r2SCAN+rVV10 run on monoclinic Cs2RbO [C2/m, no. 12] finished: average net Bader charge per Cs atom = 0.57 e, average net Bader charge per Rb atom = 0.33 e, average net Bader charge per O atom = -1.46 e
DFT-r2SCAN run on orthorhombic Mg2Ag5Au [Pbam, no. 55] finished: average net Bader charge per Mg atom = 1.58 e, average net Bader charge per Ag atom = -0.42 e, average net Bader charge per Au atom = -1.07 e